First-principles data

strontium ytterbium tantalum oxide (Sr2YbTaO6) (P21/c), evaluated at temperature T = 600 K
functional: r2SCAN
lattice thermal conductivity κ_L: 2.0 W/mK
isotope-pure lattice thermal conductivity (LTC): 2.0 W/mK
lattice thermal conductivity at a grain size of 100 nm: 1.8 W/mK
phonon thermal diffusivity: 0.72 mm²/s
C_V per unit volume: 2.83 MJ/(m³ K)
anharmonic linewidth/frequency (heat-capacity-weighted, %): 6.7

TiTa6Nb5 (Immm)
functional: r2SCAN
CIELAB lightness L*: 73
CIE 1976 a* coordinate: 6
b* value: -2
chroma (C*_ab): 6